First-principles data

r2SCAN meta-GGA predicts that the W-Ni compound WNi₂ (C2/m, monoclinic) has a V/N of 12 A^3/atom. r²SCAN+SOC predicts that holes in Sr2GeO4 (P21/c) (remark: The holes are so heavy that they may hop rather than move in bands, which the calculation assumes) has a Seebeck coefficient α for a doping density of 1e+18/cm³ at 600 K of 807 μV K⁻¹, a Seebeck coefficient α for a doping density of 1e+19/cm³ at 600 K of 609 μV K⁻¹, a Seebeck coefficient α for a doping density of 1e+20/cm³ at 600 K of 410 μV K⁻¹ and a Seebeck coefficient α for a doping density of 1e+21/cm³ at 600 K of 208 μV K⁻¹. r²SCAN+SOC gives free carriers (electrons) in MoSe₂Te₄W₂ (P3m1, trigonal) (remark: The undoped crystal's own electrons and holes change the coefficient by 10 μV/K or more up to 10¹⁸ per cm³ at 300 K, up to 10¹⁹ at 600 K and up to 10²⁰ at 900 K, and the second set's often at heavier doping and lower temperature too. Those values hang on the gap, and on giving electrons and holes the same relaxation time. r2SCAN usually makes a gap too narrow. HSE06 gives these bands a gap of 0.38 eV) a Seebeck coefficient α for a doping density of 1e+18/cm³ at 600 K of -110 μV K⁻¹, a Seebeck coefficient α for a doping density of 1e+19/cm³ at 600 K of -219 μV K⁻¹ and a Seebeck coefficient α for a doping density of 1e+20/cm³ at 600 K of -132 μV K⁻¹. r2SCAN meta-GGA predicts that OSeZr (P2₁3, cubic) (300 K) has a 50% quantile of the κ_L-weighted phonon frequency distribution for a 100 nm grain size of 81 cm^-1 and a 90% quantile of the κ_L-weighted phonon frequency distribution for a 100 nm grain size of 168 cm^-1.